First-principles data

| formula | space group | method | remark | result |
|---|---|---|---|---|
| AgGaOS | P2<sub>1</sub>/c | GAM | - | E<sub>f</sub> -0.8 eV/atom |
| stannite CuZn2GaSe4 | I-42m | PBEsol, with HSE06's band energies | - | n-type weighted mobility μ<sub>n</sub>(m<sub>d</sub>*/m<sub>0</sub>)^(3/2) 56 cm2/V·s; hole weighted mobility μ<sub>w</sub> (mobility × DOS mass^(3/2)) 61 cm2/V·s; in-plane hole mobility (ab plane of a tetragonal, trigonal or hexagonal crystal) 80 cm2/V·s; electron mobility along the c axis of a tetragonal, trigonal or hexagonal crystal 1200 cm2/V·s; ambipolar mobility μ<sub>a</sub> 171 cm2/V·s |
| CoIr<sub>3</sub> | Imm2 | DFT-r2SCAN | - | imaginary dielectric function ε<sub>2</sub> (interband only) at 0.5 eV 96; imaginary dielectric function ε<sub>2</sub> (interband only) at 0.75 eV 64; imaginary dielectric function ε<sub>2</sub> (interband only) at 1 eV 54; imaginary dielectric function ε<sub>2</sub> (interband only) at 1.25 eV 47; imaginary dielectric function ε<sub>2</sub> (interband only) at 1.5 eV 47; imaginary dielectric function ε<sub>2</sub> (interband only) at 2 eV 41 |
| SrGe<sub>3</sub>S<sub>4</sub> | Pm | DFT-r2SCAN | signs depend on the cell's orientation | linear electro-optic coefficient r<sub>11</sub> -1.26 pm/V; linear electro-optic coefficient r<sub>21</sub> 1.19 pm/V; linear electro-optic coefficient r<sub>42</sub> -1.02 pm/V; linear electro-optic coefficient r<sub>13</sub> -0.38 pm/V |